First-principles data

Q: What does SCAN give for monoclinic Al2LuScO6 (P2_1/c)?
A: The volume of the conventional unit cell is 220.5 Å³ and the number of formula units Z is 2.

Q: What does PBEsol+D3(BJ) give for orthorhombic elemental bromine (Immm)?
A: The volume of the conventional unit cell is 54.58 Å³ and the number of atoms in the cell is 2.

Q: What does r²SCAN+rVV10 give for Rb2ScSbS4 (R-3m)?
A: The volume of the conventional unit cell (hexagonal axes) is 612.0 Å³ and the number of formula units Z is 3.

Task: estimate the PET-OMAD-S (machine-learned potential) result for monoclinic B3PAsSb (Cm).
Answer: volume of the conventional unit cell (Z = 2) 169.1 Å³

Q: What does r²SCAN+rVV10 give for orthorhombic ReK2P2 (Ibam)?
A: The volume of the conventional unit cell is 538.4 Å³ and the number of formula units Z is 4.

Q: What does DFT (r2SCAN) give for monoclinic AlScLa2O6 (P2_1/c)?
A: The volume of the conventional unit cell (20 atoms) is 241.8 Å³.

Q: What does DFT (r2SCAN) give for NaAl3 (Cmcm)?
A: The volume of the conventional unit cell is 325.0 Å³ and the number of formula units Z is 4.

Q: What does DFT (r2SCAN) give for MoNiB (Pnma)?
A: The volume of the conventional unit cell is 122.4 Å³, the number of atoms in the cell is 12 and the volume per atom is 10.20 Å³.

Q: What does r²SCAN+rVV10 give for trigonal CSb3 (P-3m1)?
A: The volume of the conventional unit cell is 624.5 Å³ and the number of formula units Z is 6.

Q: What does r²SCAN+rVV10 give for HgIn2S4 (R3m)?
A: The volume of the conventional unit cell (hexagonal axes) is 515.6 Å³, the number of formula units Z is 3 and the volume per atom is 24.55 Å³.

Task: estimate the SevenNet-0+D3(BJ) (machine-learned potential) result for rhombohedral InScY6N8 (R-3m).
Answer: volume of the conventional unit cell (hexagonal axes, 48 atoms) 665.2 Å³

Task: estimate the DFT (PBEsol) result for monoclinic V3HfO8 (C2/m).
Answer: volume of the conventional unit cell (24 atoms) 250.8 Å³

Task: estimate the r²SCAN+rVV10 result for orthorhombic HgLuRbSe3 (Cmcm).
Answer: volume of the conventional unit cell (24 atoms) 684.7 Å³ and volume per atom 28.53 Å³

Task: estimate the DFT (r2SCAN) result for trigonal Al13Ca7 (P-3m1).
Answer: volume of the conventional unit cell (20 atoms) 442.2 Å³

Task: estimate the EAM (force field) result for Pd2Ni3 (Pm).
Answer: volume of the conventional unit cell (Z = 2) 127.2 Å³

Task: estimate the MACE-MPA-0 (machine-learned potential) result for orthorhombic Ga2SiO5 (Pnma).
Answer: volume of the conventional unit cell (Z = 4) 374.6 Å³

Q: What does DFT (r2SCAN) give for orthorhombic GaV2B (Cmcm)?
A: The volume of the conventional unit cell (16 atoms) is 183.5 Å³.

Task: estimate the DFT (PBEsol) result for trigonal Pd2LaCaAs2 (P-3m1).
Answer: volume of the conventional unit cell 127.6 Å³, number of atoms in the cell 6 and volume per atom 21.26 Å³

Task: estimate the PBE+U result for rhombohedral Co3V4KO12 (R-3).
Answer: volume of the conventional unit cell (hexagonal axes, Z = 3) 622.8 Å³ and volume per atom 10.38 Å³

Q: What does DFT (PBE) give for Sc3BTe (Pm-3m)?
A: The volume of the conventional unit cell is 100.7 Å³ and the number of formula units Z is 1.

Q: What does r²SCAN+rVV10 give for orthorhombic Co2La2S5 (Pbam)?
A: The volume of the conventional unit cell (18 atoms) is 376.6 Å³.

Task: estimate the PET-OMat-S (machine-learned potential) result for monoclinic Fe5Ir (C2/m).
Answer: volume of the conventional unit cell (Z = 2) 140.9 Å³

Task: estimate the DFT (PBEsol) result for tetragonal AlTlAgLiS4 (I-4).
Answer: volume of the conventional unit cell 351.0 Å³ and number of formula units Z 2

Q: What does DFT (PBEsol) give for orthorhombic HgNa2GeS4 (Fmm2)?
A: The volume of the conventional unit cell (Z = 4) is 796.6 Å³.